Crystal	Symmetry	measured	Functional	Remark	Result
CrRuIrGa	F-43m	-	r²SCAN	-	E_hull 0.0 meV/atom; atomization energy per atom 5.33 eV atom⁻¹; density 12.8 g/cm3; formation enthalpy with spin-orbit coupling -0.382 eV atom⁻¹
Cs2CuI3	C2/c	-	r²SCAN+rVV10	-	E_hull 26 meV/atom; atomization energy per atom 2.92 eV atom⁻¹; density 4.56 g/cm3; formation enthalpy with spin-orbit coupling -1.230 eV atom⁻¹
NiP2Se6	C2	-	r²SCAN+rVV10	-	E_hull 45 meV/atom; atomization energy per atom 3.27 eV atom⁻¹; density 4.68 g/cm3
C14H12CdO8S	P2/c	-	r²SCAN+rVV10	-	E_hull 198 meV/atom; atomization energy per atom 5.03 eV atom⁻¹; density 2.08 g/cm3
Sr3Co2O4Cl2	I4/mmm	-	r²SCAN+U	-	E_hull 26 meV/atom; density 4.75 g/cm3
Ho2GeI2	R-3m	-	r²SCAN+rVV10	4f levels left out	E_hull 0.0 meV/atom; density 6.87 g/cm3; formation enthalpy with spin-orbit coupling -1.414 eV atom⁻¹
C8H11N9O5	P2_1/m	-	r²SCAN+rVV10	-	E_hull 374 meV/atom; atomization energy per atom 4.56 eV atom⁻¹; density 1.63 g/cm3
KNaIrF6	P312	-	r²SCAN	-	E_hull 22 meV/atom; atomization energy per atom 3.96 eV atom⁻¹; density 4.00 g/cm3; formation enthalpy with spin-orbit coupling -2.396 eV atom⁻¹; E_coh with spin-orbit coupling 3.91 eV atom⁻¹
Mg4P2O	I4/mmm	-	r²SCAN	-	E_hull 94 meV/atom; atomization energy per atom 3.69 eV atom⁻¹; density 2.68 g/cm3
RbLa(NH2)4	C2/c	-	r²SCAN	-	E_hull 0.0 meV/atom; atomization energy per atom 3.61 eV atom⁻¹; density 2.67 g/cm3
BaFe2(P2O7)F2	Pmmn	-	r²SCAN+U	-	E_hull 0.0 meV/atom; density 4.08 g/cm3
type-I clathrate Sn	Pm-3n	Sn (I41/amd): cohesive energy = 3.12 eV per atom (0 K); Sn (gray, Fd-3m): formation enthalpy = -0.5 kcal/mol (298 K); Sn (β, white, I41/amd): density = 7298 kg/m³, or 7.298 g/cm³ (298 K)	r²SCAN	-	E_hull 44 meV/atom; atomization energy per atom 3.22 eV atom⁻¹; density 4.95 g/cm3; formation enthalpy with spin-orbit coupling 0.045 eV atom⁻¹
SrAuScTe3	Pnma	-	r²SCAN+rVV10	-	E_hull 21 meV/atom; atomization energy per atom 4.19 eV atom⁻¹; density 6.88 g/cm3; formation enthalpy with spin-orbit coupling -1.268 eV atom⁻¹
Na3Fe(CO3)(PO4)	P21/m	density = 2.95 g/cm³ (bonshtedtite, specific gravity)	r²SCAN+U	-	E_hull 0.0 meV/atom; density 3.07 g/cm3
ZnNi4O8	R-3m	-	r²SCAN+U	-	E_hull 89 meV/atom; density 5.20 g/cm3
FrCaP	P4/nmm	-	r²SCAN+rVV10	-	E_hull 0.0 meV/atom; density 4.64 g/cm3; formation enthalpy with spin-orbit coupling -0.975 eV atom⁻¹
Sr2Mn(OH)6	P2_1/c	-	r²SCAN+U	-	E_hull 0.0 meV/atom; density 3.72 g/cm3
C6H8Li2O10S2	P-1	-	r²SCAN+rVV10	-	E_hull 125 meV/atom; atomization energy per atom 4.67 eV atom⁻¹; density 1.95 g/cm3
C8H14N4O6P2	P-1	-	r²SCAN+rVV10	-	E_hull 205 meV/atom; atomization energy per atom 4.66 eV atom⁻¹; density 1.75 g/cm3
BaSr6Mg2	C2/m	-	r²SCAN	-	E_hull 44 meV/atom; atomization energy per atom 1.80 eV atom⁻¹; density 2.66 g/cm3
YbCmO4	R-3m	-	r²SCAN	Two compounds that might be among its lowest competing phases, YbCmO3 (structure by analogy, space group C2, with 40 atoms in its primitive cell) and Yb6Cm3O17 (structure by analogy, space group C2, with 26 atoms in its primitive cell), went uncalculated, so the energy above the hull may be too low	E_hull 64 meV/atom
LiCuRhF6	C2/c	-	r²SCAN	-	E_hull 12 meV/atom; atomization energy per atom 3.92 eV atom⁻¹; density 4.91 g/cm3
KLiTeCl6	P312	-	r²SCAN+rVV10	-	E_hull 26 meV/atom; atomization energy per atom 2.87 eV atom⁻¹; density 2.54 g/cm3; formation enthalpy with spin-orbit coupling -1.424 eV atom⁻¹
C13H10F2N2O3	P-1	-	r²SCAN+rVV10	-	E_hull 263 meV/atom; atomization energy per atom 5.16 eV atom⁻¹; density 1.60 g/cm3
EuCuSF	P4/nmm	-	r²SCAN	-	E_hull 61 meV/atom; atomization energy per atom 4.73 eV atom⁻¹; density 6.78 g/cm3
CeZrGe2O8	I-4m2	-	r²SCAN	-	E_hull 53 meV/atom; atomization energy per atom 6.08 eV atom⁻¹; density 5.52 g/cm3
Na2CeCdSe4	P2/m	-	r²SCAN+rVV10	-	E_hull 28 meV/atom; atomization energy per atom 3.75 eV atom⁻¹; density 5.10 g/cm3
SiO2	Ama2	SiO2 (hexagonal quartz-like): density = 2.65 g/cm³; SiO2 (phase not stated): cohesive energy = 445.8 kcal/mol	r²SCAN	-	E_hull 7 meV/atom; atomization energy per atom 6.46 eV atom⁻¹; density 2.20 g/cm3
α-SnS	-	cohesive energy = 682 kJ/mol (heats of formation), density = 5.08 g/cm³ (288 to 298 K), formation enthalpy = -100 kJ/mol (298 K)	r²SCAN+rVV10	-	E_hull 11 meV/atom; atomization energy per atom 3.78 eV atom⁻¹; density 5.12 g/cm3; formation enthalpy with spin-orbit coupling -0.501 eV atom⁻¹
Y2Te3	R-3m	-	r²SCAN+rVV10	-	E_hull 74 meV/atom; atomization energy per atom 4.85 eV atom⁻¹; density 5.39 g/cm3; formation enthalpy with spin-orbit coupling -1.602 eV atom⁻¹
Sr2TbCu2GaO7	Ima2	-	r²SCAN+U	4f levels left out	E_hull 0.0 meV/atom; density 6.32 g/cm3; net magnetic moment excluding 4f moments 0.00 μB per formula unit
KTe3O6F	R-3	-	r²SCAN	-	E_hull 0.0 meV/atom; atomization energy per atom 3.74 eV atom⁻¹; density 4.89 g/cm3; formation enthalpy with spin-orbit coupling -1.402 eV atom⁻¹